Computed values

D022 VAl3 (space group I4/mmm) (+0.5% biaxial strain in the (110) plane) was studied in HISS, where its volume per atom equals 14.3 Å3/atom.
the Gd2Co7-type Th2Fe7 (0001) surface was studied in r2SCAN, where its r2SCAN molecular adsorption energy of H2O equals -0.71 eV.
Within r2SCAN, monoclinic AgIn(HPO4)2 (space group P2_1/c, No. 14) is found to have an elastic constant C44 of 22.1 GPa, an elastic constant C55 of 28.7 GPa, an elastic constant C66 of 15.5 GPa, an elastic constant C15 of 7.8 GPa, an elastic constant C25 of 11.2 GPa and an elastic constant C35 of -1.6 GPa.
orthorhombic Rb2PdWS4 (space group Fddd, No. 70) was studied in r²SCAN+rVV10, where its electric field gradient (EFG) Vzz at rubidium nuclei equals -3.68 ×10²¹ V/m², its EFG asymmetry (Rb) equals 0.66, its Rb quadrupolar coupling constant CQ (absolute value) equals 11.9 MHz, its highest-frequency Rb NQR line equals 6.35 MHz, its electric field gradient (EFG) Vzz at tungsten nuclei equals -17.9 ×10²¹ V/m² and its EFG asymmetry (W) equals 0.16.